Simulation summary

formula; symmetry; functional; remark; result
BZO (BaZrO3); R-3c; hybrid DFT (HSE06); -; "unit cell volume (hexagonal axes, 30 atoms) 441.9 Å³; volume per atom 14.73 Å³"
Hf2AuAg3; P4mm; PET-OMat-S (machine-learned potential); -; volume of the conventional unit cell (Z = 1) 112.5 Å³
Ta2InSe2S2; Imm2; DFT-PBEsol; -; cell volume V (Z = 2) 309.4 Å³
magnesium silicon nitride (MgSiN2); Pmc21; r2SCANh; -; "volume of the unit cell 84.00 Å³; number of formula units Z 2"
zirconium orthogermanate (ZrGeO4); R-3m; DFT (r2SCAN); -; "cell volume (hexagonal axes) 180.6 Å³; number of formula units Z 3"
MgHf3C; Pm-3m; DFT (r2SCAN); doubtful: two programs disagree under PBEsol; "unit cell volume (Z = 1) 91.94 Å³; volume per atom 18.39 Å³"
Mg2Be6Te3Se5; P1; r2SCAN+rVV10; -; "volume of the conventional unit cell 338.4 Å³; number of formula units Z 1"
LaCuZn2; R3m; DFT (r2SCAN); -; unit-cell volume (hexagonal axes, Z = 3) 242.3 Å³
Ba2LaSbO6; P4/mmm; DFT (r2SCAN); -; "cell volume 168.0 Å³; number of atoms in the cell 10"
GaAl2Sb3; P3m1; DFT-PBE; -; "conventional cell volume 181.0 Å³; number of atoms in the cell 6; volume per atom 30.17 Å³"
Na2BaSrB2O6; Cm; WC; -; "cell volume V 306.5 Å³; number of formula units Z 2; volume per atom 12.77 Å³"
Ga2Al3As4Sb; R3m; DFT-PBE; -; "cell volume (hexagonal axes) 747.9 Å³; number of formula units Z 3"
Ta2Pt2SiGe; Pm; DFT-PBEsol; -; "volume of the unit cell 93.31 Å³; number of atoms in the cell 6; volume per atom 15.55 Å³"
Cr3Re2C4; R3m; DFT-PBEsol; -; "cell volume V (hexagonal axes, 27 atoms) 249.8 Å³; volume per atom 9.250 Å³"
VAu; Pmma; optPBE-vdW; -; "cell volume V 62.39 Å³; number of atoms in the cell 4; volume per atom 15.60 Å³"
BaPdSe2; Cmcm; optPBE-vdW; -; "unit cell volume 467.1 Å³; number of atoms in the cell 16"
Sm3Ni6Sb5; P63/m; r2SCAN+rVV10; -; unit-cell volume (56 atoms) 1099 Å³
AuInTe2; P1; DFT (LDA); -; "conventional cell volume (Z = 2) 229.6 Å³; volume per atom 28.71 Å³"
In3WO7; Cmcm; DFT (r2SCAN); -; "unit cell volume 559.2 Å³; number of formula units Z 4"
MnFe3; Pm-3n; DFT-PBEsol; doubtful; "volume of the unit cell 86.60 Å³; number of atoms in the cell 8"
Ti3Ru4Ir2Al3; P-3m1; MACE-MPA-0 (machine-learned potential); -; "unit cell volume (12 atoms) 171.1 Å³; volume per atom 14.25 Å³"
Zr4Ni; C2/m; DFT (r2SCAN); -; cell volume (10 atoms) 204.2 Å³
TiCo3; P63/mmc; PET-OMat-S (machine-learned potential); -; unit cell volume (16 atoms) 183.5 Å³
Gd3NSe3; Pnma; r2SCAN+rVV10; -; unit cell volume (Z = 4) 659.7 Å³